According to PET-OMat-S (machine-learned potential), C49-titanium disilicide has a unit-cell volume (Z = 4) of 172.7 Å³.
According to GGA-PBEsol, HfTiN2O in I4mm has a cell volume of 154.8 Å³ and a number of formula units Z of 2.
At the SOGGA11 level, Co9Ni2Ir in P-62m shows a unit cell volume of 141.1 Å³, a number of formula units Z of 1 and a volume per atom of 11.76 Å³.
According to GFN1-xTB (tight binding), trigonal InGa7As8 in #156 has a cell volume V (16 atoms) of 386.2 Å³.
At the r2SCAN meta-GGA level, SrPdCuAl in R3m shows a unit cell volume (hexagonal axes, 12 atoms) of 262.4 Å³.
At the r2SCAN meta-GGA level, CeNiIn in P-62m shows a unit cell volume of 190.6 Å³ and a number of atoms in the cell of 9.
According to r2SCANh, VO2F in C2/m has a volume of the unit cell (32 atoms) of 357.4 Å³ and a volume per atom of 11.17 Å³.
According to r2SCAN+rVV10, orthorhombic Cs2Se3 in #36 has a unit cell volume (20 atoms) of 743.0 Å³ and a volume per atom of 37.15 Å³.
According to vdW-DF-C09, Na3Cd2Cl7 in I4/mmm has a volume of the unit cell (Z = 2) of 617.5 Å³ and a volume per atom of 25.73 Å³.
At the PET-MAD-S 1.6+D3(BJ) (machine-learned potential) level, orthorhombic ScNbF8 in #38 shows a cell volume V of 235.2 Å³ and a number of formula units Z of 2.
At the HSE06 hybrid DFT level, Tl2Cd2O3 in P21/c shows a cell volume V (14 atoms) of 265.6 Å³.
At the HSE06 hybrid DFT level, tetragonal Zr2CoZn in #123 (remark: not the ground state; doubtful) shows a cell volume V (Z = 1) of 68.19 Å³ and a volume per atom of 17.05 Å³.
According to optPBE-vdW, tetragonal TiSnPt10P2 in #139 has a unit cell volume (Z = 2) of 452.6 Å³ and a volume per atom of 16.16 Å³.
According to Stillinger-Weber (force field), monoclinic Cd4SeTe3 in #6 has a cell volume V of 258.5 Å³ and a number of atoms in the cell of 8.
According to r2SCAN meta-GGA, trigonal Zr2TiCN2 in #156 has a volume of the unit cell (6 atoms) of 69.31 Å³.
According to optB86b-vdW, CaAuBi in P63mc has a conventional cell volume (Z = 2) of 155.9 Å³.